Simulation summary

Calculations on InBi (P4/nmm) with MACE-MPA-0 (machine-learned potential) yield a unit cell volume (Z = 2) of 127.2 Å³. With WC, we obtain for AlGaPSb (P3m1, no. 156) a unit cell volume of 97.83 Å³, a number of formula units Z of 1 and a volume per atom of 24.46 Å³. Calculations on AsOSmZn (P4/nmm, no. 129) with r2SCAN yield a volume of the unit cell (8 atoms) of 143.2 Å³. Calculations on As₄BIn₃ (Pmm2, no. 25) with HISS yield a unit-cell volume (8 atoms) of 189.3 Å³.